Computed values

Calculations on La$_{4}$Ge$_{3}$ (I$\bar{4}$3d) with r2SCAN + SOC (remark: The undoped crystal's own electrons and holes change the coefficient by 10 μV/K or more up to 10¹⁹ per cm³ at 300 K, up to 10²⁰ at 600 K and up to 10²⁰ at 900 K, and the second set's often at heavier doping and lower temperature too. Those values, of which some even have their sign reversed, hang on the overlap, and on giving electrons and holes the same relaxation time. r2SCAN can close a real gap. HSE06 gives these bands no gap) yield a undoped Seebeck coefficient with scattering by density of states (300 K) of 52 μV/K, a undoped Seebeck coefficient with scattering by density of states (600 K) of 51 μV/K and a undoped Seebeck coefficient with scattering by density of states (900 K) of 40 μV/K.
Calculations on Nb2Hf2GeSi (P4mm) (on the lattice of Nb2Ti2GeSi) with MACE-MPA-0 (machine-learned potential) yield a lowest optical phonon at the zone centre (negative if imaginary) of 109.2 cm⁻¹.
Calculations on SrNiGeN (P4/nmm) with r²SCAN yield a colour CIELAB (L*) of 65, a colour CIELAB (a*) of 6, a colour CIELAB (b*) of 4 and a colour CIELAB (C*) of 8.
Calculations on YCuO$_{3}$ (Pbcm) (at 300 K) with r²SCAN yield a lattice thermal conductivity within one 100 nm grain (a) of 4.5 W/(m K), a lattice thermal conductivity within one 100 nm grain (b) of 4.9 W/(m K) and a lattice thermal conductivity within one 100 nm grain (c) of 8.6 W/(m K).
With r2SCAN+U+rVV10, we obtain for TlMgMnCl6 (P-3) an energy above hull of 47 meV/atom, a density of 3.60 g/cm³ and a formation energy with spin-orbit coupling of -1.528 eV/atom.
Calculations on Cs2TiI2Cl4 (No. 139) with r2SCAN+rVV10 yield a band centre from the valence band top (filled shells, Cl 3p) of -2.56 eV.
Calculations on Sr$_{3}$LuBi$_{3}$ (R3c) with Boltzmann equation in r2SCAN+rVV10 yield a share of the lattice thermal conductivity that is tunnelling between modes at 300 K by the Boltzmann equation in r2SCAN of 11.11 %, a ratio of the best direction's lattice thermal conductivity to the worst's at 300 K by the Boltzmann equation in r2SCAN of 1.17, a lattice thermal conductivity in its worst direction at 300 K by the Boltzmann equation in r2SCAN of 1.06 W/(m K), a mean width of the phonons, as a share of their frequency, at 300 K by the Boltzmann equation in r2SCAN of 1.61 % and a mean lattice thermal conductivity at 300 K by the Boltzmann equation in r2SCAN of 1.13 W/(m K).
With LDA+SOC, we obtain for SrLaIr (P3m1) (remark: doubtful: it includes the strain energy of another functional's geometry) an energy of formation of -0.30 eV/atom.
Calculations on GeSi$_{2}$ (P$\bar{3}$m1) (+2.4% biaxial strain in the (0001) plane) with r2SCAN0 yield a calculated smallest direct gap of 1.599 eV.
Calculations on CsAlSi (P4/nmm) with r2SCAN+rVV10 yield an electrons per atom (filled shells, Cs 5p) of 5.9, a band centre from the Fermi level (filled shells, Cs 5p) of -10.20 eV, an electrons per atom (filled shells, Al 3p) of 1.9, a band centre from the Fermi level (filled shells, Al 3p) of -4.30 eV, an electrons per atom (filled shells, Si 3p) of 3.4 and a band centre from the Fermi level (filled shells, Si 3p) of -2.10 eV.
Calculations on Mg$_{2}$InAl (Pmmm) with r²SCAN yield a field gradient's asymmetry (Al) of 0.75, a quadrupole coupling size (Al) of 2.90 MHz and a highest NQR line (Al) of 0.800 MHz.
With r2SCAN+rVV10 with HSE06 band edges, we obtain for RuSi(100) covered by Cr(100) (remark: this method failed a lab check: a barrier's change between two metals on one substrate) an electron barrier of 0.44 eV and a hole barrier of 0.25 eV.